When Sr3Fe2GaO9 (space group P-3m1) is calculated with HSE06 hybrid DFT, the computed energy gap for one spin direction is 2.36 eV.
We ran HSE06 hybrid DFT on Ag3CdCl6 (space group P21/c) and found that its computed energy gap for one spin direction is 3.29 eV.
When Rb4PdSbCl12 (space group P4/mmm) is calculated with HSE06 hybrid DFT, the computed energy gap for one spin direction is 2.50 eV.
When Sr2Mn2CmO7 (space group I4mm) is calculated with HSE06 hybrid DFT, the computed energy gap for one spin direction is 3.86 eV.
We ran HSE06 hybrid DFT on K2SrZn3F12 (space group R-3m) and found that its computed energy gap for one spin direction is 8.08 eV.
When Ba4SrFe3O12 (space group Im-3m) is calculated with HSE06 hybrid DFT, the computed energy gap for one spin direction is 2.69 eV.
We ran HSE06 hybrid DFT on Cs2NaCrAs2 (space group Ibam) and found that its computed energy gap for one spin direction is 2.26 eV.
When K2CdNpO6 (space group Fm-3m) is calculated with HSE06 hybrid DFT, the computed energy gap for one spin direction is 2.88 eV.
We ran HSE06 hybrid DFT on FePtO4 (space group I41md) and found that its computed energy gap for one spin direction is 2.83 eV.
When K5V3Br12 (space group P-62m) is calculated with HSE06 hybrid DFT, the computed energy gap for one spin direction is 5.28 eV.
When BaEuVO4 (space group C2) is calculated with HSE06 hybrid DFT, the computed energy gap for one spin direction is 3.63 eV.
When La3PN5 (space group I4/mcm) is calculated with HSE06 hybrid DFT, the computed energy gap for one spin direction is 2.88 eV.
When Sr3InTi2O9 (space group P-3m1) is calculated with HSE06 hybrid DFT, the computed energy gap for one spin direction is 4.75 eV.
When Rb3LaF7 (space group Cm) is calculated with HSE06 hybrid DFT, the computed energy gap for one spin direction is 8.30 eV.
We ran HSE06 hybrid DFT on Li5UO6 (space group C2/m) and found that its computed energy gap for one spin direction is 3.96 eV.
We ran HSE06 hybrid DFT on NaEu2Te3 (space group C2/c) and found that its computed energy gap for one spin direction is 2.51 eV.
When SrPd2O4 (space group I41/a) is calculated with HSE06 hybrid DFT, the computed energy gap for one spin direction is 3.31 eV.
We ran HSE06 hybrid DFT on LiHg2CdF8 (space group P-1) and found that its computed energy gap for one spin direction is 4.24 eV.
We ran HSE06 hybrid DFT on Rb2YMg3F12 (space group R-3m) and found that its computed energy gap for one spin direction is 8.77 eV.
When NaAg7Cl12 (space group Im-3) is calculated with HSE06 hybrid DFT, the computed energy gap for one spin direction is 3.64 eV.
When Y4Ni3FeO12 (space group P-1) is calculated with HSE06 hybrid DFT, the computed energy gap for one spin direction is 3.69 eV.
When Chevrel-phase LaMo6Se8 is calculated with HSE06 hybrid DFT, the computed energy gap for one spin direction is 1.47 eV.
We ran HSE06 hybrid DFT on Ag3NpBr8 (space group R-3m) and found that its computed energy gap for one spin direction is 3.39 eV.
We ran HSE06 hybrid DFT on FePa4O10 (space group I4/m) and found that its computed energy gap for one spin direction is 3.72 eV.